RhHf [Pm-3m]
functional: r²SCAN
unit cell volume: 34.44 Å³
number of formula units Z: 1